Calculations on CsYTe2 in P6_3/mmc, no. 194 with r²SCAN+rVV10 yield a conventional cell volume (8 atoms) of 310.2 Å³.
Calculations on NaAl2BiO6 in R3, no. 146 with TM yield a conventional cell volume (hexagonal axes, 30 atoms) of 312.2 Å³.
With DFT (PBE), we obtain for LaFeS3 in R3m, no. 160 a unit cell volume (hexagonal axes, Z = 3) of 302.8 Å³ and a volume per atom of 20.19 Å³.
With r²SCANh, we obtain for Lu2MgTaO5N in Pc, no. 7 a unit cell volume (20 atoms) of 230.4 Å³.
With DFT (r2SCAN), we obtain for Rb6NpO6 in R-3, no. 148 a volume of the unit cell (hexagonal axes) of 841.6 Å³ and a number of formula units Z of 3.
Calculations on Pt3Ni3GeSi2 in I-4m2, no. 119 with DFT (PBEsol) yield a unit cell volume of 255.5 Å³ and a number of atoms in the cell of 18.
With DFT (r2SCAN), we obtain for Pr2Ti3O8Cl2 in Pbcn, no. 60 a unit cell volume (60 atoms) of 874.8 Å³.
Calculations on K2Hf2O5 in C2/m with SCAN+rVV10 yield a unit cell volume of 315.1 Å³ and a number of atoms in the cell of 18.
With DFT (PBEsol), we obtain for Ag3Zn2Al in Cmmm a unit cell volume (Z = 2) of 184.3 Å³.
Calculations on KLiAgVO4 in I-4, no. 82 with hybrid DFT (HSE06) yield a conventional cell volume of 224.3 Å³ and a number of formula units Z of 2.
Calculations on YMg2In3 in Pmmm, no. 47 with DFT (r2SCAN) yield a unit cell volume (Z = 1) of 142.8 Å³.
Calculations on BaCo2GeO6 in P-1, no. 2 with r²SCAN+U yield a unit cell volume (40 atoms) of 500.8 Å³ and a volume per atom of 12.52 Å³.
With DFT (PBEsol), we obtain for ordered W2Al0.25Ga0.75 in Immm, no. 71 a unit cell volume of 366.5 Å³, a number of atoms in the cell of 24 and a volume per atom of 15.27 Å³.
Calculations on Sc3Li2Zn in P4/mmm, no. 123 with DFT (LDA) yield a unit-cell volume of 112.9 Å³ and a number of formula units Z of 1.
With DFT (r2SCAN), we obtain for LiVRh2 in Fm-3m, no. 225 a unit cell volume of 201.4 Å³ and a number of atoms in the cell of 16.
With DFT (r2SCAN), we obtain for CsTbSe4 in P4/nbm a unit-cell volume (12 atoms) of 358.6 Å³.